First-principles data

| formula | space group | case | method | remark | result |
|---|---|---|---|---|---|
| Fe3ZnCa4Si8O24 | P2 | - | r2SCAN+U | - | closest Si–O contact distance 1.59 Å; closest Zn–O contact distance 2.06 Å; closest Fe–O contact distance 2.09 Å; closest Ca–O contact distance 2.32 Å |
| chromium vanadate (CrVO4) | Pmn2_1 | - | r2SCAN+U | - | ρ_calc 4.65 g/cm³ |
| Pd2RhRu | R3m | 99Ru Mössbauer spectrum | r2SCAN meta-GGA | - | ruthenium isomer shift referenced to metallic ruthenium -0.06 mm/s; Ru quadrupole interaction eQV_zz 0.24 mm/s; electric field gradient (EFG) Vzz at ruthenium nuclei 3.06 ×10²¹ V/m²; asymmetry parameter η of the Ru EFG tensor 0.00 |
| Cu2Y2Mg2As3P | Cm | - | r2SCAN meta-GGA | - | direction-averaged hole mass mh (harmonic mean) 0.280 m₀; maximum phonon frequency at Γ (simulation cell) 337.6 cm-1; alloy formation enthalpy from the P3m1 parent compounds MgYCuP2 and MgYCuAs2 9.428 meV/atom |
| AlErTeO6 | P-31c | - | HSE06 hybrid DFT | 4f levels left out | calculated bandgap energy 5.57 eV |
| Al2Cu3Pd3 | Pmmm | - | r2SCAN meta-GGA | - | mean Bader charge on palladium atoms -1.04 e; mean Bader charge on copper atoms -0.12 e; mean Bader charge on aluminum atoms 1.74 e |
| monoclinic zirconium dioxide | - | magnesium interstitial | r2SCAN with HSE06 band edges | further charges may be stable | emission linewidth at 300 K for hole capture by the +1 charge state 0.61 eV |
| YScO2S | P21/m | - | r2SCAN meta-GGA | - | convex hull distance ΔE_hull 51 meV/atom; atomisation energy per atom 6.73 eV per atom; ρ_calc 3.95 g/cm³ |
| Pd3Ta2Se8 | Pbam | bromine-on-selenium substitution, 4h position, fractional coordinates 0.07, 0.38, 0.5 | r2SCAN with HSE06 band edges | - | E_ZPL (hole capture, initial charge 0) 0.84 eV; relaxation energy E_rel (hole capture, initial charge 0) 0.07 eV; Eem (radiative h⁺ capture, initial charge 0) 0.77 eV; emission linewidth at 300 K for hole capture by the 0 charge state 0.14 eV |
| AlSnSe2 | I4/mcm | - | r2SCAN+rVV10 | - | electric field gradient (EFG) Vzz at aluminum nuclei -0.71 ×10²¹ V/m²; asymmetry parameter η of the Al EFG tensor 0.00; magnitude of CQ(Al) 2.53 MHz; highest pure quadrupole resonance frequency of aluminum 0.759 MHz; electric field gradient (EFG) Vzz at tin nuclei -36.9 ×10²¹ V/m²; asymmetry parameter η of the Sn EFG tensor 0.00 |
| Rh2BaSi9 | C2/c | - | HSE06+SOC | - | undoped Seebeck coefficient at 300 K in the density-of-states scattering model 252 μV/K; undoped Seebeck coefficient at 600 K in the density-of-states scattering model 14 μV/K; undoped Seebeck coefficient at 900 K in the density-of-states scattering model -64 μV/K |
| EuSi2 on Si(001), with segregated P | - | - | r2SCAN with HSE06 band edges | this method failed its lab check | φBn 0.43 eV; φBp 0.69 eV |
| Al5Ni2Sc | I4/mmm | - | r2SCAN meta-GGA | - | product of resistivity and electron mean free path along the least favourable axis 19.7 ×10⁻¹⁶ Ω m² |
| monoclinic Co2NiSe4 | - | neutral cobalt vacancy, cobalt chemical potential at its upper limit | r2SCAN meta-GGA | - | formation energy without structural relaxation 1.44 eV |
| KAgCO3 | Ibca | - | r2SCAN meta-GGA | - | me* 2.50 m₀ |
| GeSn9 | R3m | +3% biaxial strain in the (0001) plane, other dimensions held | SevenNet-l3i5 (machine-learned potential) | without LO-TO splitting | top zone-centre optical mode 183 cm-1 |